Calculated properties

Fe5Pt4Ni [#47], +1.2% biaxial strain in the (001) plane | PBEsol | electronic density of states near the Fermi level (within about 0.2 eV): 0.657 states/eV per atom | spin polarisation in the vicinity of the Fermi level: -37.04 % | largest atomic spin magnetic moment: 2.906 Bohr magnetons | strain-induced change in total energy: 5.369 meV per atom | mean in-plane stress σ∥ (positive = tensile): 5.375 GPa